Simulation summary

hexagonal MoSeTe (P63mc), two-dimensional (2D) nanosheet, number of layers: 2 / r2SCAN+rVV10 / cleavage energy: 0.42 J/m2
orthorhombic AlClO (Pmmn), two-dimensional (2D) nanosheet, 1L nanosheet / PBE+D3(BJ) / cleavage energy: 0.23 J/m2
monoclinic HfS2TaTe2 (P2/m), two-dimensional (2D) nanosheet, 1L nanosheet / PBE+D3(BJ) / cleavage energy: 0.54 J/m2
tetragonal BiIO, two-dimensional (2D) nanosheet, number of layers: 2 / revPBE+D3(BJ) / cleavage energy: 0.51 J/m2
monoclinic MoTe2, two-dimensional (2D) nanosheet, number of layers: 2 / PBE+D3(BJ) / cleavage energy: 0.61 J/m2
trigonal SSeZr (P-3m1), two-dimensional (2D) nanosheet, number of layers: 4 / PET-OMat-S+D3(BJ) (machine-learned potential) / cleavage energy: 0.44 J/m2
3R-WS2 (R3m), sheet, 4 layers / PET-OMAD-S+D3(BJ) (machine-learned potential) / cleavage energy: 0.96 J/m2
BiSbTe3 (P21/m), sheet, 1 layer / PET-OMat-S+D3(BJ) (machine-learned potential) / cleavage energy: 0.39 J/m2
orthorhombic MoS4V (Pmma), two-dimensional (2D) nanosheet, number of layers: 3 / PBE+D3(BJ) / cleavage energy: 0.61 J/m2
1T-NbSe2, two-dimensional (2D) nanosheet, number of layers: 3 / PBE+D3(BJ) / cleavage energy: 0.63 J/m2
monoclinic Ga3SSe2 (Cm), two-dimensional (2D) nanosheet, 1L nanosheet / PET-OMat-S+D3(BJ) (machine-learned potential) / cleavage energy: 0.29 J/m2
monoclinic AlGa2In3S3Se3 (Cm), two-dimensional (2D) nanosheet, number of layers: 2 / PBE+D3(BJ) / cleavage energy: 0.32 J/m2
monoclinic Bi2Sb2Se3Te3 (Pm), two-dimensional (2D) nanosheet, number of layers: 2 / PBE+D3(BJ) / cleavage energy: 0.43 J/m2
monoclinic GaIn3SSe3 (Pm), two-dimensional (2D) nanosheet, 1L nanosheet / PBE+D3(BJ) / cleavage energy: 0.31 J/m2
monoclinic BiSbSeTe2 (P21/m), two-dimensional (2D) nanosheet, number of layers: 3 / MACE-MPA-0+D3(BJ) (machine-learned potential) / cleavage energy: 0.45 J/m2
BiSc3SeTe5 (Cm), sheet, 2 layers / r2SCAN+D3(BJ)+SOC (remark: doubtful: it includes the strain energy of another functional's geometry) / cleavage energy: 0.36 J/m2